LaRhGa2Si (Imm2) by r²SCAN -> ratio of absorption cross-section to particle volume for a small sphere suspended in water at wavelengths of 400 to 700 nm 15 μm²/μm³, ratio of absorption cross-section to particle volume for a small sphere suspended in water at wavelengths of 700 to 1350 nm 5.5 μm²/μm³
BaIrCuAl5 (Imm2) by r²SCAN -> ratio of absorption cross-section to particle volume for a small sphere suspended in water at wavelengths of 400 to 700 nm 18 μm²/μm³, ratio of absorption cross-section to particle volume for a small sphere suspended in water at wavelengths of 700 to 1350 nm 4.8 μm²/μm³
ScCoBN (P4/nmm) by r²SCAN -> ratio of absorption cross-section to particle volume for a small sphere suspended in water at wavelengths of 400 to 700 nm 17 μm²/μm³, ratio of absorption cross-section to particle volume for a small sphere suspended in water at wavelengths of 700 to 1350 nm 6.1 μm²/μm³
Y5ScRh6 (Cmmm) by r²SCAN -> ratio of absorption cross-section to particle volume for a small sphere suspended in water at wavelengths of 400 to 700 nm 23 μm²/μm³, ratio of absorption cross-section to particle volume for a small sphere suspended in water at wavelengths of 700 to 1350 nm 6.1 μm²/μm³
Zr2TcRu (Fm-3m) by r²SCAN -> ratio of absorption cross-section to particle volume for a small sphere suspended in water at wavelengths of 400 to 700 nm 7.5 μm²/μm³, ratio of absorption cross-section to particle volume for a small sphere suspended in water at wavelengths of 700 to 1350 nm 6.7 μm²/μm³
Y3Ir2Pd (Cmmm) by r²SCAN -> ratio of absorption cross-section to particle volume for a small sphere suspended in water at wavelengths of 400 to 700 nm 25 μm²/μm³, ratio of absorption cross-section to particle volume for a small sphere suspended in water at wavelengths of 700 to 1350 nm 5.4 μm²/μm³
Sr3Rh2O7 (I4/mmm) by r²SCAN -> ratio of absorption cross-section to particle volume for a small sphere suspended in water at wavelengths of 400 to 700 nm 19 μm²/μm³, ratio of absorption cross-section to particle volume for a small sphere suspended in water at wavelengths of 700 to 1350 nm 15 μm²/μm³
CuZn6Ga2 (Immm) by r²SCAN -> ratio of absorption cross-section to particle volume for a small sphere suspended in water at wavelengths of 400 to 700 nm 11 μm²/μm³, ratio of absorption cross-section to particle volume for a small sphere suspended in water at wavelengths of 700 to 1350 nm 1.7 μm²/μm³
Zn5Al (P4/mmm) by r²SCAN -> ratio of absorption cross-section to particle volume for a small sphere suspended in water at wavelengths of 400 to 700 nm 6.5 μm²/μm³, ratio of absorption cross-section to particle volume for a small sphere suspended in water at wavelengths of 700 to 1350 nm 0.40 μm²/μm³
Sn3Sb4 (R-3m) by r2SCAN+rVV10 -> ratio of absorption cross-section to particle volume for a small sphere suspended in water at wavelengths of 400 to 700 nm 5.3 μm²/μm³, ratio of absorption cross-section to particle volume for a small sphere suspended in water at wavelengths of 700 to 1350 nm 1.2 μm²/μm³
Eu2O2S (P-3m1) by r²SCAN -> ratio of absorption cross-section to particle volume for a small sphere suspended in water at wavelengths of 400 to 700 nm 4.9 μm²/μm³, ratio of absorption cross-section to particle volume for a small sphere suspended in water at wavelengths of 700 to 1350 nm 9.4 μm²/μm³
Ca3Mg7Pd4 (C2/m) by r²SCAN -> ratio of absorption cross-section to particle volume for a small sphere suspended in water at wavelengths of 400 to 700 nm 33 μm²/μm³, ratio of absorption cross-section to particle volume for a small sphere suspended in water at wavelengths of 700 to 1350 nm 2.9 μm²/μm³
TaRhIr2 (P4/mmm) by r²SCAN -> ratio of absorption cross-section to particle volume for a small sphere suspended in water at wavelengths of 400 to 700 nm 5.8 μm²/μm³, ratio of absorption cross-section to particle volume for a small sphere suspended in water at wavelengths of 700 to 1350 nm 3.6 μm²/μm³
ScCo3B2 (P6/mmm) by r²SCAN -> ratio of absorption cross-section to particle volume for a small sphere suspended in water at wavelengths of 400 to 700 nm 16 μm²/μm³, ratio of absorption cross-section to particle volume for a small sphere suspended in water at wavelengths of 700 to 1350 nm 4.6 μm²/μm³
Ca8RhSn2 (C2/m) by r²SCAN -> ratio of absorption cross-section to particle volume for a small sphere suspended in water at wavelengths of 400 to 700 nm 21 μm²/μm³, ratio of absorption cross-section to particle volume for a small sphere suspended in water at wavelengths of 700 to 1350 nm 6.1 μm²/μm³
ErIr2Si2 (I4/mmm) by r²SCAN -> ratio of absorption cross-section to particle volume for a small sphere suspended in water at wavelengths of 400 to 700 nm 18 μm²/μm³, ratio of absorption cross-section to particle volume for a small sphere suspended in water at wavelengths of 700 to 1350 nm 5.3 μm²/μm³
IrPt3Sb8 (R-3) by r²SCAN -> ratio of absorption cross-section to particle volume for a small sphere suspended in water at wavelengths of 400 to 700 nm 8.2 μm²/μm³, ratio of absorption cross-section to particle volume for a small sphere suspended in water at wavelengths of 700 to 1350 nm 2.6 μm²/μm³
CaCu2 (Imma) by r²SCAN -> ratio of absorption cross-section to particle volume for a small sphere suspended in water at wavelengths of 400 to 700 nm 25 μm²/μm³, ratio of absorption cross-section to particle volume for a small sphere suspended in water at wavelengths of 700 to 1350 nm 5.7 μm²/μm³
La3Pd4Cu4 (Immm) by r²SCAN -> ratio of absorption cross-section to particle volume for a small sphere suspended in water at wavelengths of 400 to 700 nm 17 μm²/μm³, ratio of absorption cross-section to particle volume for a small sphere suspended in water at wavelengths of 700 to 1350 nm 6.1 μm²/μm³
Sc2GeS (R-3m) by r²SCAN -> ratio of absorption cross-section to particle volume for a small sphere suspended in water at wavelengths of 400 to 700 nm 17 μm²/μm³, ratio of absorption cross-section to particle volume for a small sphere suspended in water at wavelengths of 700 to 1350 nm 6.4 μm²/μm³
Cu3PSe4 (P-43m) by r²SCAN -> ratio of absorption cross-section to particle volume for a small sphere suspended in water at wavelengths of 400 to 700 nm 14 μm²/μm³, ratio of absorption cross-section to particle volume for a small sphere suspended in water at wavelengths of 700 to 1350 nm 6.3 μm²/μm³
Cu3Zn5 (Cmmm) by r²SCAN -> ratio of absorption cross-section to particle volume for a small sphere suspended in water at wavelengths of 400 to 700 nm 18 μm²/μm³, ratio of absorption cross-section to particle volume for a small sphere suspended in water at wavelengths of 700 to 1350 nm 1.1 μm²/μm³
MgGa6Sn (Amm2) by r²SCAN -> ratio of absorption cross-section to particle volume for a small sphere suspended in water at wavelengths of 400 to 700 nm 3.4 μm²/μm³, ratio of absorption cross-section to particle volume for a small sphere suspended in water at wavelengths of 700 to 1350 nm 0.96 μm²/μm³
Ni3Cu (Pmmm) by r²SCAN -> ratio of absorption cross-section to particle volume for a small sphere suspended in water at wavelengths of 400 to 700 nm 17 μm²/μm³, ratio of absorption cross-section to particle volume for a small sphere suspended in water at wavelengths of 700 to 1350 nm 3.4 μm²/μm³